Computed values

| formula | space group | case | method | remark | result | experiment |
|---|---|---|---|---|---|---|
| rhombohedral CaAl2As2 | R-3m | - | HSE06 | - | computed energy band gap 0.74 eV | - |
| monoclinic Ti5VC6 | C2/m | - | the RPA on formation and cohesion (on r2SCAN's orbitals) | from hcp Ti | formation energy from exact exchange plus RPA correlation (EXX+RPA) -0.85 eV/atom | - |
| tetragonal Zn3BeSe4 | I-42m | (110) face, outermost layer Se, subsurface 2 Zn, from the bulk band edges | r2SCAN | - | E_vac − E_VBM 5.96 eV | - |
| monoclinic Pt2Cu3Ga | C2/c | - | r2SCAN | - | DOS at the Fermi level (SOC included) 0.28 per eV per atom | - |
| monoclinic CaSc7In8Te16 | C2/m | - | r2SCAN | - | net spin moment 0.00 μ_B/atom | - |
| cubic Na6PdCl8 | Fm-3m | - | r2SCAN | - | magnetic transition temperature from mean-field theory (MFT) 11 K; ΘCW -32 K; spin-wave bandwidth 5.4 meV; fastest spin-wave speed 4.6 km s⁻¹ | - |
| tetragonal WPd12Sn3 | P4/mmm | - | r2SCAN | - | DOS at the Fermi level (SOC included) 0.39 per eV per atom | - |
| cubic TiV3N4 | Pm-3m | Va_N^{0} center, 1b site (0.5, 0.5, 0.5), under N-rich conditions | r2SCAN | - | defect formation energy (no ionic relaxation) 2.05 eV; variation of the total magnetic moment 0.0 Bohr magnetons | - |
| CmPoBr | P4/nmm | - | r2SCAN+rVV10 | - | average Bader charge of Cm 1.71 e; average Bader charge of Po -0.99 e; average Bader charge of Br -0.71 e | - |
| cubic SrRh4Bi12 | Im-3 | - | r2SCAN+rVV10 | - | C11 153 GPa; C12 44.5 GPa; C44 27.6 GPa | - |
| tetragonal Ag3Ga2AlSe6 | I-4 | - | r2SCAN | - | specific heat c at T = 300 K 0.295 J g⁻¹ K⁻¹ | - |
| KNaSO4 | P-3m1 | holes | HSE06 with spin–orbit coupling | The holes are so heavy that they may hop rather than move in bands, which the calculation assumes | thermopower at 900 K for a doping level of 1e+18 cm⁻³ 895 μV K⁻¹; thermopower at 900 K for a doping level of 1e+19 cm⁻³ 697 μV K⁻¹; thermopower at 900 K for a doping level of 1e+20 cm⁻³ 498 μV K⁻¹; thermopower at 900 K for a doping level of 1e+21 cm⁻³ 300 μV K⁻¹ | - |
| monoclinic Sc3HfZr2Ni6 | C2/m | (001) biaxial strain, ε = +1% | HISS | - | computed energy band gap 0.00 eV | - |
| orthorhombic Y2TiSnO7 | Imma | electrons | HSE06 with spin–orbit coupling | - | (PF/τ)_max (300 K) 4.6 ×10¹⁰ W/(m K² s); (PF/τ)_max (600 K) 12 ×10¹⁰ W/(m K² s); (PF/τ)_max (900 K) 17 ×10¹⁰ W/(m K² s) | - |
| cubic PtNiAl2 | Fm-3m | - | EAM (force field) | without LO-TO splitting | highest optical phonon frequency at Γ 258 cm-1 | - |
| stannite Cu2ZnGeS4 | - | in the Cu2ZnSnS4 lattice | HSE06 | - | computed lowest direct bandgap 1.377 eV | unstrained Cu2ZnGeS4 (stannite, I-42m): band gap 2.25 eV (300 K, direct) |
| CaPO3F·2H2O | P-1 | - | r2SCAN+rVV10 | - | electron effective mass m* (in-plane) 0.53 m₀; electron DOS effective mass 0.53 m₀; effective density of states at the conduction band edge at 300 K 9.7e+18 cm⁻³; energy separation between the two lowest conduction bands 2.01 eV; effective mass of holes 8.2 m₀; hole mass mh along the layers 6.4 m₀ | - |
| Mg6Au2Al | Immm | - | r2SCAN | - | Au 5d projected DOS at the Fermi level (states/eV per Au atom) 0.035; Al 3p projected DOS at the Fermi level (states/eV per Al atom) 0.44 | - |
| xanthiosite (Ni3(AsO4)2) | P21/c | gap: own, wavelength: 589, thickness: 50 | r2SCAN+U with independent particles and r2SCAN+U's gap, at 589 nm | - | real part of the refractive index at 589 nm (provided the direct gap exceeds the photon energy) 2.05; double refraction at 589 nm (if that is longer than the direct-gap wavelength) 0.064 | - |
| rhombohedral LiYSc4S8 | R3m | - | r2SCAN shifted to the HSE06 gap | - | ordinary index no at 589 nm (E ⊥ c) 2.55; refractive index nc at 589 nm 2.52 | - |
| monoclinic MgP2O6 | C2/c | - | r2SCAN | - | wavenumber of the most intense infrared band 1009 cm-1; intensity of the strongest IR band 1194 km/mol; infrared intensity sum 6152 km/mol; wavenumber of the highest-lying longitudinal polar phonon 1380 cm-1 | - |
| orthorhombic ZrMo2O8 | Pmn2_1 | (010) face, outermost layer half a plane of O, subsurface O, Mo, 2 O, Zr, half a plane of O and O | r2SCAN | - | Δz of surface O (positive away from the slab center) -0.41 Å | - |
| triclinic Ag2HgSn2Br6 | P-1 | - | r2SCAN+rVV10 | - | electric field gradient (EFG) Vzz at silver nuclei -9.08 ×10²¹ V/m²; EFG asymmetry (Ag) 0.28; electric field gradient (EFG) Vzz at tin nuclei -10.0 ×10²¹ V/m²; EFG asymmetry (Sn) 0.54 | - |
| h-BN | P6_3/mmc | electrons | r2SCAN with spin–orbit coupling | - | thermopower at 900 K for a doping level of 1e+18 cm⁻³ -746 μV K⁻¹; thermopower at 900 K for a doping level of 1e+19 cm⁻³ -548 μV K⁻¹; thermopower at 900 K for a doping level of 1e+20 cm⁻³ -351 μV K⁻¹; thermopower at 900 K for a doping level of 1e+21 cm⁻³ -167 μV K⁻¹ | - |
| monoclinic Pt8Ga2Sn | C2/m | - | r2SCAN | - | minimum platinum–gallium bond distance d_min 2.54 Å; minimum platinum–tin bond distance d_min 2.65 Å | - |
| monoclinic C12H11Br2CuN3 | P2_1 | - | r2SCAN+rVV10 | - | Cu 3d orbital occupancy per atom 9.3; DOS-weighted average of E − E_VBM over occupied Cu 3d states -2.42 eV; C 2p orbital occupancy per atom 2.7; DOS-weighted average of E − E_VBM over occupied C 2p states -5.58 eV; N 2p orbital occupancy per atom 3.6; DOS-weighted average of E − E_VBM over occupied N 2p states -4.95 eV | - |
| tetragonal ordered Mg0.5Zn0.5O | I-42d | holes | HSE06 with spin–orbit coupling | - | (PF/τ)_max (300 K) 27 ×10¹⁰ W/(m K² s); (PF/τ)_max (600 K) 55 ×10¹⁰ W/(m K² s); (PF/τ)_max (900 K) 68 ×10¹⁰ W/(m K² s) | - |
| Mg2Hg2SSe3 | P3m1 | - | r2SCAN+D3(BJ) | - | hole eff. mass (directional harmonic avg.) 0.290 m₀ | - |
| monoclinic WRhIr | P2_1/m | - | r2SCAN | - | first-neighbor distance r(Rh–Rh) 2.67 Å; minimum tungsten–iridium bond distance d_min 2.69 Å | - |
| tetragonal CaTi2Ir2 | I4/mmm | pressure: 2.5 GPa | r2SCAN | - | lowest zone-center optical phonon frequency (negative if imaginary) 111.8 cm-1 | - |
| orthorhombic CsNbB2O6 | Pmn2_1 | - | AM05 | - | computed Eg (direct) 3.57 eV | - |
| K2NiF4-type Ba2SnO4 | - | Au_Sn center, substitution level 1/5 | r2SCAN+D3(BJ)-ATM | - | total magnetic moment per cell 1 Bohr magnetons; maximum spin magnetic moment on a single atom 0.404 Bohr magnetons | - |